Computed values

formula, symmetry, functional, remark, total spin moment per formula unit [μB]
inverse spinel Zn2SnO4, Imma, DFT-r2SCAN, -, 0.00
Zn4BeS5, I-4, DFT-r2SCAN, -, 0.00
MgZrBi, P4/nmm, DFT-PBEsol, -, 0.00
HfPd2Ag3, P4/mmm, DFT-r2SCAN, -, 0.00
Cs2TeO2F4, I4/mmm, r2SCAN+rVV10, -, 0.00
VSe5, Cmcm, r2SCAN+rVV10, -, 0.00
Na4CuPu3S8, R-3m, DFT-r2SCAN, -, 13.00
Rb2K2ZrPo4, Pbcn, DFT-r2SCAN, -, 0.00
FeNi4, Immm, vdW-DF-cx, -, 4.91
Y3UOs4, Im-3m, DFT-r2SCAN, -, 0.00
Lu5Hg2N5, I4/mmm, r2SCAN+rVV10, -, 0.00
CeBiHf6Si8O32, I-42m, DFT-r2SCAN, the magnetic order is undecided, 1.00